Within PBEsol+DMFT, the (010) surface of HfTi2CrC4 in C2/m (6.1 Å film) is found to have an electronic heat capacity coefficient γ of 6.040 mJ/(mol K²).
Within PBEsol+DMFT, C3 Mo1 Zr2 in P3m1 is found to have an electronic heat capacity coefficient γ of 10.896 mJ/(mol K²).
Within PBEsol+DMFT, a (100)-oriented surface of Hf1 O1 Ti2 in Cmmm (4.6 Å film) is found to have an electronic heat capacity coefficient γ of 12.104 mJ/(mol K²).
Cr1 Ta3 in Pm3̄n (on the lattice of Mo3Cr) was studied in PBEsol+DMFT, where its electronic heat capacity coefficient γ equals 20.268 mJ/(mol K²).
Within PBEsol+DMFT, Cu1 I6 Pt1 in C2/m is found to have an electronic heat capacity coefficient γ of 12.256 mJ/(mol K²).
B2 Co3 Sc1 in P6/mmm (+1% uniaxial strain along [11-20]) was studied in PBEsol+DMFT, where its electronic heat capacity coefficient γ equals 8.670 mJ/(mol K²).
Within PBEsol+DMFT, a (112̄0)-oriented surface of Cr1 Mo1 N4 Ta2 in P6̄m2 (4.2 Å film) is found to have an electronic heat capacity coefficient γ of 13.568 mJ/(mol K²).
Al2 Co1 Cu4 in R3̄m was studied in PBEsol+DMFT, where its electronic heat capacity coefficient γ equals 10.752 mJ/(mol K²).